First-principles data

| compound | system | theory | remark | result |
|---|---|---|---|---|
| non-crystalline O71.43Ta28.57 | Ga dopant on a Ta site (GaTa), site-averaged | DFT-HSE06 | this method missed its lab check; a learned potential made the glass | vertical level above valence band (charge -1 to -2) 3.03 eV; vertical level below conduction band (charge -1 to -2) 1.86 eV |
| non-crystalline O63.64Zr18.18Al18.18 | interstitial F atom (F_i), site-averaged | DFT-HSE06 | this method missed its lab check; a learned potential made the glass | vertical level above valence band (charge 0 to -1) 3.21 eV; vertical level below conduction band (charge 0 to -1) 2.07 eV |
| non-crystalline O66.67Hf16.67Si16.67 | Cr dopant on a Si site (CrSi), site-averaged | DFT-HSE06 | this method missed its lab check; a learned potential made the glass | vertical level above valence band (charge +2 to +1) 1.66 eV; vertical level below conduction band (charge +2 to +1) 4.28 eV; vertical level above valence band (charge +1 to 0) 2.48 eV; vertical level below conduction band (charge +1 to 0) 3.46 eV; vertical level above valence band (charge 0 to -1) 4.77 eV; vertical level below conduction band (charge 0 to -1) 1.17 eV |
| non-crystalline InGaZnO4 | Ir on the In site (Ir_{In}), site-averaged | DFT-HSE06 | this method missed its lab check; a learned potential made the glass | vertical level above valence band (charge +2 to +1) 2.22 eV; vertical level below conduction band (charge +2 to +1) 0.47 eV; vertical level above valence band (charge +1 to +2) 0.38 eV; vertical level below conduction band (charge +1 to +2) 2.31 eV; vertical level above valence band (charge 0 to +1) 1.23 eV; vertical level below conduction band (charge 0 to +1) 1.46 eV |